Simulation summary

Within r2SCAN+rVV10 with HSE06 band edges, interstitial tellurium in Cd₄Te₃Se (Pmm2) is found to have an ε(+1/+2) − E_v of 0.08 eV, an E_c − ε(+1/+2) of 1.31 eV, an ε(0/+1) − E_v of 0.17 eV and an E_c − ε(0/+1) of 1.23 eV. Within r2SCAN+rVV10 and r2SCAN, PtSnS₄ (P2/m) is found to have a wavenumber of the most intense infrared band of 262 cm⁻¹, a maximum IR mode intensity of 373 km/mol, an infrared intensity sum of 1354 km/mol and a highest polar LO phonon frequency of 346 cm⁻¹. HgZn₂Te₃ (C222₁) was studied in PBEsol, where its lowest optical-branch frequency at the BZ center (negative for an imaginary mode) equals 25.61 cm⁻¹, its average lattice thermal conductivity at 300 K equals 2.476 W/(m K) and its orientation-averaged phonon thermal conductivity at 300 K for isotopically pure material equals 2.497 W/(m K). Hf₂RuNi (P4/mmm) was studied in PET-OMat-S (machine-learned potential), where its lowest optical-branch frequency at the BZ center (negative for an imaginary mode) equals 78.10 cm⁻¹. Ca₂PdSb₂ (C2/m) was studied in r2SCAN+rVV10, where its maximum ρλ over the transport axes equals 56.1 ×10⁻¹⁶ Ω m². Within r²SCAN, Hf₂Mn (Fd3̄m) is found to have a highest phonon frequency ω_max of 225 cm⁻¹, an average phonon frequency of 134 cm⁻¹, a Debye temperature from the first moment of the phonon density of states of 256 K, a width of the widest forbidden frequency range between phonon bands of 20 cm⁻¹, a vibrational zero-point energy of 24.9 meV atom⁻¹ and a specific heat at constant volume at 298 K of 0.175 J/(g K). Within r2SCAN+rVV10, V5Si4O13F2 (P1) is found to have a density of 3.68 g cm⁻³, a decomposition energy (negative if stable) of 24 meV atom⁻¹ and an E_coh per atom of 6.30 eV per atom. A neutral missing oxygen atom in UV₂O₆ (P3̄1m) (simulation box of 27 atoms) was studied in PBEsol (remark: doubtful), where its DOS within ~0.4 eV of E_F equals 0.783 states/eV per atom and its spin polarisation of the electronic states near the Fermi level equals 83.78 %.